Formula	Space group	Functional	Result
barium cyanamide (BaCN₂)	I4/mcm	DFT (r2SCAN)	unit-cell volume (Z = 4) 261.3 Å³; volume per atom 16.33 Å³
ZnSrBaGe	Amm2	DFT (PBEsol)	unit-cell volume 248.0 Å³; number of atoms in the cell 8
PtRb₂H₄	I4/mmm	MACE-MPA-0 (machine-learned potential)	unit-cell volume (14 atoms) 294.6 Å³
IrIn₁₀S₁₀	Pbam	r2SCAN+rVV10	unit-cell volume 1026 Å³; number of formula units Z 2
AlGa₃P₃N	R3m	HISS+SOC	unit-cell volume (hexagonal axes) 419.5 Å³; number of atoms in the cell 24; volume per atom 17.48 Å³
Cu2CdSnSeTe3	Cm	hybrid DFT (HSE06)	unit-cell volume (16 atoms) 464.3 Å³
Mg₂GeSiN₄	I-4	DFT (PBEsol)	unit-cell volume (16 atoms) 178.8 Å³; volume per atom 11.18 Å³
FeCo₃O₈	Cc	r2SCAN+U	unit-cell volume (48 atoms) 470.9 Å³
silver metaphosphate (AgPO₃)	R3m	rSCAN	unit-cell volume (hexagonal axes, Z = 3) 206.7 Å³; volume per atom 13.78 Å³
RbC₄O₄N₃H₂	P2₁/c	DFT (r2SCAN)	unit-cell volume 667.5 Å³; number of atoms in the cell 56
Ga₇NSb₆	R3m	DFT (r2SCAN)	unit-cell volume (hexagonal axes, 42 atoms) 1109 Å³
GaInPSb	R3m	SevenNet-l3i5 (machine-learned potential)	unit-cell volume (hexagonal axes, 12 atoms) 338.7 Å³; volume per atom 28.22 Å³
Ta₄Sr₄BaO₁₅	P3m1	hybrid DFT (HSE06)	unit-cell volume (24 atoms) 326.6 Å³
PtRaBr₆	R-3m	optB86b-vdW	unit-cell volume (hexagonal axes, Z = 3) 736.4 Å³
NaRb₂AsBr₂Cl₄	I4/mmm	DFT (r2SCAN)	unit-cell volume 596.1 Å³; number of atoms in the cell 20
Ta8Au4N3	P2/m	DFT (r2SCAN)	unit-cell volume 227.7 Å³; number of formula units Z 1
BaCa₃Hf₂O₉	Pmc2₁	DFT (r2SCAN)	unit-cell volume (30 atoms) 427.2 Å³; volume per atom 14.24 Å³
HgGaTe2	I4/mcm	DFT (PBEsol)	unit-cell volume (16 atoms) 429.8 Å³; volume per atom 26.86 Å³
indium gallium zinc oxide (ZnInGaO₄)	R3m	r2SCAN+rVV10	unit-cell volume (hexagonal axes, Z = 3) 242.6 Å³
scandium thiophosphate (ScPS₄)	I-4	DFT (PBEsol)	unit-cell volume (Z = 2) 264.2 Å³; volume per atom 22.02 Å³
NbCuCs₂Te₄	Fddd	DFT (r2SCAN)	unit-cell volume (Z = 8) 2611 Å³; volume per atom 40.80 Å³
InPdLi₂	F-43m	DFT (LDA)	unit-cell volume (16 atoms) 244.3 Å³
strontium pyrophosphate (Sr₂P₂O₇)	C2/m	DFT (r2SCAN)	unit-cell volume 324.3 Å³; number of formula units Z 2
HgZn2SSe2	Cm	DFT (r2SCAN)	unit-cell volume 283.0 Å³; number of atoms in the cell 12; volume per atom 23.58 Å³